{"formula": "La₅Ni₂Si₃", "sg": "Pm, no. 6", "xc": "DFT-r2SCAN", "remark": "the magnetic order is undecided", "magnetic moment per formula unit [μB]": 0.28}
{"formula": "Mn₂SSe", "sg": "C222, no. 21", "xc": "DFT-PBE", "total magnetization [μB per formula unit]": 0.00}
{"formula": "Al₃N₄Sc", "sg": "Pm, no. 6", "xc": "DFT-r2SCAN", "magnetic moment [μB per formula unit]": 0.00}
{"formula": "Ga₂SrTe₄", "sg": "Fddd, no. 70", "xc": "r2SCANh", "total magnetic moment [μB per formula unit]": 0.00}
{"formula": "AlSiW", "sg": "Fdd2, no. 43", "xc": "DFT-r2SCAN", "magnetic moment per formula unit [μB]": 0.00}
{"formula": "FePdPt2", "sg": "P4/mmm", "xc": "N12", "remark": "other calculations of this phase find no net moment", "M_tot per f.u. [Bohr magnetons]": 4.19}
{"formula": "Cl₇NbTa₂", "sg": "I4/m, no. 87", "xc": "r2SCAN+rVV10", "total spin moment [μB per formula unit]": 0.00}
{"formula": "ThPdAl", "sg": "P-62m", "xc": "DFT-r2SCAN", "net moment per formula unit [μB]": 0.00}